Formula  Symmetry  System  Functional  Remark  Result
orthorhombic HgCd2Te2Se  Cmc2_1  -  r2SCAN + spin-orbit coupling  The undoped crystal's own electrons and holes change the coefficient by 10 μV/K or more up to 10¹⁸ per cm³ at 600 K and up to 10¹⁹ at 900 K, and the second set's often at heavier doping and lower temperature too. Those values, of which some even have their sign reversed, hang on the gap, and on giving electrons and holes the same relaxation time. r2SCAN usually makes a gap too narrow. HSE06 gives these bands a gap of 0.78 eV  intrinsic Seebeck coefficient at 300 K with DOS scattering -715 uV/K; intrinsic Seebeck coefficient at 600 K with DOS scattering -341 uV/K; intrinsic Seebeck coefficient at 900 K with DOS scattering -221 uV/K
monoclinic lithium zinc tin sulfide (Li2ZnSnS4)  Pc  electrons  r2SCAN + spin-orbit coupling  -  maximum PF/τ at 300 K with a Seebeck coefficient of at least 100 μV/K in magnitude 2.7 ×10¹⁰ W/(m K² s)